Simulation summary

Within r²SCAN, CuPt (space group Pmma, No. 51) is found to have a unit cell volume (Z = 2) of 54.00 Å³. Within r²SCAN, V6Cr3MoAl2 (space group I4mm, No. 107) is found to have a cell volume V of 318.0 Å³ and a number of formula units Z of 2. Within optB88-vdW, SrIrCoSi2 (space group I-4m2, No. 119) is found to have a unit cell volume (Z = 2) of 174.4 Å³. Within HSE06, TaTi3Sb2P2 (space group P3m1) is found to have a unit cell volume (8 atoms) of 142.3 Å³. Within r2SCAN+U, ScHf2V2F15 (space group R3c, No. 161) is found to have a unit cell volume (hexagonal axes, Z = 6) of 1904 Å³. AgSbS16F6 (space group C2/c, No. 15) was studied in rVV10, where its unit cell volume equals 2070 Å³, its number of formula units Z equals 4 and its volume per atom equals 21.57 Å³. TiWRuC (space group P63mc, No. 186) was studied in r²SCAN, where its conventional cell volume (8 atoms) equals 101.2 Å³. Within MEAM (force field), MnCo3 (space group Pmm2, No. 25) is found to have a unit-cell volume of 44.77 Å³ and a number of atoms in the cell of 4. Within PBEsol, Al2SeS (space group Pmn21) (remark: doubtful) is found to have a unit cell volume of 193.8 Å³ and a number of formula units Z of 2. BiMnVO5 (space group P-1, No. 2) was studied in r2SCAN+U, where its volume of the conventional unit cell (Z = 2) equals 226.1 Å³. Cs2B12Br12 (space group R-3, No. 148) was studied in r2SCAN+rVV10, where its unit cell volume (hexagonal axes, Z = 6) equals 3883 Å³. Eu2CdTl (space group Fm-3m, No. 225) was studied in r2SCAN+rVV10, where its cell volume (16 atoms) equals 472.8 Å³. InGa3N2As2 (space group P3m1, No. 156) was studied in PBEsol, where its conventional cell volume equals 140.8 Å³ and its number of formula units Z equals 1. KNdF4 (space group P-6, No. 174) was studied in r²SCAN, where its unit cell volume (Z = 3) equals 264.2 Å³. Na4Mg4Sb3P (space group Cm, No. 8) was studied in MACE-MPA-0 (machine-learned potential), where its unit cell volume equals 744.6 Å³ and its number of atoms in the cell equals 24. Within optPBE-vdW, CaPtIn5 (space group P4/mmm, No. 123) is found to have a cell volume V of 174.6 Å³, a number of formula units Z of 1 and a volume per atom of 24.94 Å³. Cs2SiS4 (space group C2/m) was studied in PBE, where its conventional cell volume (28 atoms) equals 940.3 Å³ and its volume per atom equals 33.58 Å³. Ge2TeS6 (space group C2, No. 5) was studied in r2SCAN+rVV10, where its cell volume equals 897.8 Å³, its number of formula units Z equals 4 and its volume per atom equals 24.94 Å³. Within PBE, fcc Pt is found to have a cell volume V (4 atoms) of 62.47 Å³. NaBaHgBi (space group F-43m) was studied in PET-OMAD-S (machine-learned potential), where its unit cell volume equals 514.9 Å³, its number of formula units Z equals 4 and its volume per atom equals 32.18 Å³. Within PBEsol, Zn3Cd3B2P2O14 (space group P1, No. 1) is found to have a volume of the unit cell of 289.1 Å³, a number of formula units Z of 1 and a volume per atom of 12.05 Å³. MgFe2O4 (space group Cmcm, No. 63) was studied in r2SCAN+U, where its unit cell volume (Z = 4) equals 273.3 Å³ and its volume per atom equals 9.760 Å³. ThGe3 (space group Pm-3m, No. 221) was studied in r²SCAN, where its volume of the unit cell equals 84.60 Å³, its number of formula units Z equals 1 and its volume per atom equals 21.15 Å³. rhombohedral TiF3 (space group R-3c) was studied in BEEF-vdW, where its unit cell volume (hexagonal axes) equals 374.6 Å³, its number of atoms in the cell equals 24 and its volume per atom equals 15.61 Å³. Within r2SCAN+rVV10, LiRhIn2 (space group Fm-3m, No. 225) is found to have a unit cell volume of 266.6 Å³, a number of formula units Z of 4 and a volume per atom of 16.66 Å³. Within SOGGA, LaScNi2Al2 (space group P-3m1) is found to have a unit cell volume of 109.2 Å³ and a number of formula units Z of 1. Within r²SCAN, LiPSe3 (space group C2/m) is found to have a volume of the unit cell of 484.4 Å³ and a number of atoms in the cell of 20. Er2CdS4 spinel was studied in vdW-DF2, where its cell volume V equals 1495 Å³ and its number of formula units Z equals 8. Within rev-vdW-DF2, CrTaTe4 (space group P2/m) is found to have a unit-cell volume (Z = 1) of 159.5 Å³. Within r2SCAN+D3(BJ), SO2 (space group P21) (remark: doubtful: two programs disagree under rVV10) is found to have a volume of the conventional unit cell (6 atoms) of 107.2 Å³. Au2HgSiSe3Te (space group Cm, No. 8) was studied in PET-MAD-S 1.6 (machine-learned potential) (remark: doubtful: it relaxed to a cell whose proportions differ from the given one's by over 8%), where its cell volume V equals 428.3 Å³ and its number of formula units Z equals 2. Within r²SCAN, YRu (space group P63/mmc, No. 194) is found to have a cell volume V (4 atoms) of 91.81 Å³.